First-principles data

We ran DFT-r2SCAN on Rh$_4$Zn$_2$InSn in No. 123 and found that its bare Drude plasma energy is 4.73 eV, its energy of the lowest plasmon mode is 13.44 eV, its solar absorptivity of the opaque material is 46 %, its fraction of daylight transmitted by a 10-nm-thick film is 24 %, its energy width ΔE of the hyperbolic window is 0.00 eV and its mean ε2 over 800–2500 nm (interband only, no Drude term) is 20.
When ScZrAg$_6$ in No. 12 is calculated with DFT-r2SCAN, the bare Drude plasma energy is 3.89 eV, the smallest principal value of unscreened ħω_p is 2.93 eV, the energy of the lowest plasmon mode is 9.80 eV, the localised surface plasmon Q factor (−ε$_1$/ε$_2$) for 633 nm light is 0.17, the solar absorptivity of the opaque material is 43 % and the fraction of daylight transmitted by a 10-nm-thick film is 39 %.
We ran DFT-r2SCAN on Y2RhIrAl in Imm2 and found that its bare Drude plasma energy is 3.56 eV, its smallest principal value of unscreened ħω_p is 2.44 eV, its energy of the lowest plasmon mode is 13.07 eV, its solar absorptivity of the opaque material is 45 %, its fraction of daylight transmitted by a 10-nm-thick film is 33 % and its energy width ΔE of the hyperbolic window is 0.00 eV.
When ScHfZrCu in P4mm is calculated with DFT-r2SCAN, the bare Drude plasma energy is 3.21 eV, the smallest principal value of unscreened ħω_p is 2.69 eV, the energy of the lowest plasmon mode is 14.91 eV, the localised surface plasmon Q factor (−ε$_1$/ε$_2$) for 633 nm light is 0.18, the solar absorptivity of the opaque material is 41 % and the fraction of daylight transmitted by a 10-nm-thick film is 29 %.
When FeAlSi in I4mm is calculated with DFT-r2SCAN, the bare Drude plasma energy is 3.10 eV, the smallest principal value of unscreened ħω_p is 1.46 eV, the energy of the lowest plasmon mode is 20.84 eV, the solar absorptivity of the opaque material is 55 %, the fraction of daylight transmitted by a 10-nm-thick film is 26 % and the energy width ΔE of the hyperbolic window is 0.10 eV.
We ran DFT-r2SCAN on YRh$_4$Sn in No. 216 and found that its bare Drude plasma energy is 3.48 eV, its energy of the lowest plasmon mode is 11.16 eV, its localised surface plasmon Q factor (−ε$_1$/ε$_2$) for 633 nm light is 0.58, its solar absorptivity of the opaque material is 33 %, its fraction of daylight transmitted by a 10-nm-thick film is 20 % and its mean ε2 over 800–2500 nm (interband only, no Drude term) is 62.
When Ba$_3$Ni$_2$Ga$_9$ in No. 71 is calculated with DFT-r2SCAN, the bare Drude plasma energy is 3.14 eV, the smallest principal value of unscreened ħω_p is 2.63 eV, the energy of the lowest plasmon mode is 11.74 eV, the localised surface plasmon Q factor (−ε$_1$/ε$_2$) for 633 nm light is 0.08, the solar absorptivity of the opaque material is 43 % and the fraction of daylight transmitted by a 10-nm-thick film is 24 %.
We ran DFT-r2SCAN on Sc$_6$Ni$_2$Ag in No. 71 and found that its bare Drude plasma energy is 1.59 eV, its smallest principal value of unscreened ħω_p is 1.37 eV, its energy of the lowest plasmon mode is 12.63 eV, its localised surface plasmon Q factor (−ε$_1$/ε$_2$) for 633 nm light is 0.11, its solar absorptivity of the opaque material is 43 % and its fraction of daylight transmitted by a 10-nm-thick film is 29 %.
When PdCu$_6$Zn in No. 187 is calculated with DFT-r2SCAN, the bare Drude plasma energy is 6.44 eV, the smallest principal value of unscreened ħω_p is 5.93 eV, the localised surface plasmon Q factor (−ε$_1$/ε$_2$) for 633 nm light is 0.92, the solar absorptivity of the opaque material is 25 %, the fraction of daylight transmitted by a 10-nm-thick film is 28 % and the energy width ΔE of the hyperbolic window is 0.00 eV.
When LaIrAl$_2$ in No. 63 is calculated with DFT-r2SCAN, the bare Drude plasma energy is 3.70 eV, the smallest principal value of unscreened ħω_p is 3.18 eV, the energy of the lowest plasmon mode is 14.39 eV, the localised surface plasmon Q factor (−ε$_1$/ε$_2$) for 633 nm light is 0.11, the solar absorptivity of the opaque material is 44 % and the fraction of daylight transmitted by a 10-nm-thick film is 31 %.
We ran DFT-r2SCAN on ScMg$_2$In in No. 63 and found that its bare Drude plasma energy is 3.71 eV, its smallest principal value of unscreened ħω_p is 3.33 eV, its energy of the lowest plasmon mode is 12.22 eV, its localised surface plasmon Q factor (−ε$_1$/ε$_2$) for 633 nm light is 0.26, its solar absorptivity of the opaque material is 42 % and its fraction of daylight transmitted by a 10-nm-thick film is 24 %.
When La2InGa2 in P4/mbm is calculated with DFT-r2SCAN, the bare Drude plasma energy is 2.71 eV, the energy of the lowest plasmon mode is 12.38 eV, the localised surface plasmon Q factor (−ε$_1$/ε$_2$) for 633 nm light is 0.04, the solar absorptivity of the opaque material is 42 %, the fraction of daylight transmitted by a 10-nm-thick film is 20 % and the energy width ΔE of the hyperbolic window is 0.00 eV.
When Y$_6$AgS$_5$ in No. 12 is calculated with DFT-r2SCAN, the bare Drude plasma energy is 2.71 eV, the smallest principal value of unscreened ħω_p is 2.34 eV, the energy of the lowest plasmon mode is 15.38 eV, the localised surface plasmon Q factor (−ε$_1$/ε$_2$) for 633 nm light is 0.92, the solar absorptivity of the opaque material is 40 % and the fraction of daylight transmitted by a 10-nm-thick film is 46 %.
When SrMgPdGa$_2$ in No. 44 is calculated with DFT-r2SCAN, the bare Drude plasma energy is 5.05 eV, the smallest principal value of unscreened ħω_p is 4.55 eV, the energy of the lowest plasmon mode is 11.91 eV, the localised surface plasmon Q factor (−ε$_1$/ε$_2$) for 633 nm light is 0.38, the solar absorptivity of the opaque material is 35 % and the fraction of daylight transmitted by a 10-nm-thick film is 25 %.
We ran DFT-r2SCAN on Y6As3P2S in C2/m and found that its bare Drude plasma energy is 3.41 eV, its smallest principal value of unscreened ħω_p is 3.33 eV, its energy of the lowest plasmon mode is 1.01 eV, its transparency bandwidth above the plasmon resonance is 0.41 eV, its solar absorptivity of the opaque material is 65 % and its fraction of daylight transmitted by a 10-nm-thick film is 44 %.
When BaAgGa$_2$Sn in No. 44 is calculated with DFT-r2SCAN, the bare Drude plasma energy is 4.60 eV, the smallest principal value of unscreened ħω_p is 3.57 eV, the energy of the lowest plasmon mode is 11.36 eV, the localised surface plasmon Q factor (−ε$_1$/ε$_2$) for 633 nm light is 0.11, the solar absorptivity of the opaque material is 39 % and the fraction of daylight transmitted by a 10-nm-thick film is 27 %.